DFT results

Crystal  Symmetry  Functional  Result
RbVTe2  P-3m1  PBE  cell volume V 126.3 Å³; number of atoms in the cell 4
Cd4HgZnTe6  P3m1  Stillinger-Weber (force field)  cell volume V (Z = 1) 394.6 Å³